Mn2Al2SiGe [Imma] / PBEsol+DMFT / electronic specific heat coefficient 85.56 mJ/(mol K²)
ZrNi2As2 [I4/mmm, no. 139] / PBEsol+DMFT / electronic specific heat coefficient 6.240 mJ/(mol K²)
Zr4Nb4Mo [I4/mmm, no. 139] / PBEsol+DMFT / electronic specific heat coefficient 32.940 mJ/(mol K²)
TiMoS3Se [P3m1, no. 156] / PBEsol+DMFT / electronic specific heat coefficient 3.600 mJ/(mol K²)
NbO2 [P-1, no. 2], (100)-oriented surface, thickness t = 8.3 Å / PBEsol+DMFT / electronic specific heat coefficient 3.324 mJ/(mol K²)
NiAg4Al5 [P3m1, no. 156], (0001) biaxial strain, ε = -2% / PBEsol+DMFT / electronic specific heat coefficient 8.74 mJ/(mol K²)
Ti2ZrVGe2 [P-4m2, no. 115] / PBEsol+DMFT / electronic specific heat coefficient 18.456 mJ/(mol K²)
C15 LaRh2 [Fd-3m] / PBEsol+DMFT / electronic specific heat coefficient 3.783 mJ/(mol K²) [observed: Sommerfeld coefficient = 6.39 mJ/(mol K²)]
Mg2RhNiSb2 [Ibam, no. 72], (010)-oriented surface, thickness t = 12.4 Å / PBEsol+DMFT / electronic specific heat coefficient 13.404 mJ/(mol K²)
Pd5SnP [P4/mmm] / PBEsol+DMFT / electronic specific heat coefficient 7.637 mJ/(mol K²)
TiAl2 [P63/mmc, no. 194], lattice parameters set to ScAl2 values / PBEsol+DMFT / electronic specific heat coefficient 3.057 mJ/(mol K²)
SrFeB [P4/nmm], (100) surface, 3.7 Å film / PBEsol+DMFT / electronic specific heat coefficient 6.378 mJ/(mol K²)
PdTeSe [P3m1, no. 156] / PBEsol+DMFT / electronic specific heat coefficient 3.039 mJ/(mol K²)
Ba2CuO3 [Immm] / PBEsol+DMFT / electronic specific heat coefficient 1.986 mJ/(mol K²)
Co2AgAl3 [P4/mmm, no. 123], (110)-oriented surface, thickness t = 4.0 Å / PBEsol+DMFT / electronic specific heat coefficient 12.702 mJ/(mol K²)
CoCu2In4 [R-3m, no. 166] / PBEsol+DMFT / electronic specific heat coefficient 20.111 mJ/(mol K²)
NbV2Ge6 [C222, no. 21], (010) biaxial strain, ε = -2.25% / PBEsol+DMFT / electronic specific heat coefficient 17.955 mJ/(mol K²)
Hf4CoMg [P4/mmm, no. 123] / PBEsol+DMFT / electronic specific heat coefficient 16.062 mJ/(mol K²)
3R-NbSe2 [R3m, no. 160] / PBEsol+DMFT / electronic specific heat coefficient 8.013 mJ/(mol K²) [observed: NbSe2 (P63/mmc): Sommerfeld coefficient = 20.49 mJ/(mol K²)]
LaCo2Ga2 [I4/mmm] / PBEsol+DMFT / electronic specific heat coefficient 7.645 mJ/(mol K²)
LaCuO3 [R-3c, no. 167], -3% [0001] uniaxial strain / PBEsol+DMFT / electronic specific heat coefficient 3.655 mJ/(mol K²)
V3In [Pm-3n, no. 223] / PBEsol+DMFT / electronic specific heat coefficient 35.816 mJ/(mol K²)
L12 NbIr3, +2% [110] uniaxial strain / PBEsol+DMFT / electronic specific heat coefficient 3.636 mJ/(mol K²)
YRhBi2 [P4/nmm, no. 129], (100)-oriented surface, thickness t = 4.5 Å / PBEsol+DMFT / electronic specific heat coefficient 2.032 mJ/(mol K²)
BaRhPb3 [I4mm] / PBEsol+DMFT / electronic specific heat coefficient 4.990 mJ/(mol K²)
RuIr3O8 [R-3, no. 148] / PBEsol+DMFT / electronic specific heat coefficient 33.05 mJ/(mol K²)
TiMoCo3Pt3 [P-4m2, no. 115], (001) biaxial strain, ε = -0.75% / PBEsol+DMFT / electronic specific heat coefficient 53.328 mJ/(mol K²)
Mg2Sc2Ni [Fmmm, no. 69] / PBEsol+DMFT / electronic specific heat coefficient 7.265 mJ/(mol K²)
Ti3TaCoAl5 [P4mm, no. 99], (110)-oriented surface, thickness t = 4.0 Å / PBEsol+DMFT / electronic specific heat coefficient 72.41 mJ/(mol K²)
Hf3Ti3CoSeS [P-6, no. 174], (0001) biaxial strain, ε = -1.6% / PBEsol+DMFT / electronic specific heat coefficient 15.687 mJ/(mol K²)
AlB2-type VB2 [P6/mmm, no. 191] / PBEsol+DMFT / electronic specific heat coefficient 3.495 mJ/(mol K²) [observed: Sommerfeld coefficient = 4.83 mJ/(mol K²)]
V3Fe4Ga [Pmmm, no. 47] / PBEsol+DMFT / electronic specific heat coefficient 50.328 mJ/(mol K²)